GGA-PBEsol run on cubic Ca₃Ag [Pm3̄m, #221] finished: calculated density = 3.105 g/cm3, ⟨d_NN⟩ = 3.507 Å, lattice constant a = 4.959 Å, average bond length from Ca to its 12 closest atoms = 3.507 Å, average bond length from Ag to its 12 closest atoms = 3.507 Å
PET-OMAD-S+D3(BJ) (machine-learned potential) run on InGaAlP3 [P3m1] (remark: doubtful) finished: lattice thermal conductivity (κ_xx + κ_yy + κ_zz)/3 at 300 K = 29.97 W/(m·K), κ_ph(300 K) perpendicular to the c axis = 34.20 W/(m·K), lattice thermal conductivity κ_L along c at 300 K = 21.51 W/(m·K), lattice thermal conductivity (κ_xx + κ_yy + κ_zz)/3 at 300 K with one isotope per element = 30.45 W/(m·K)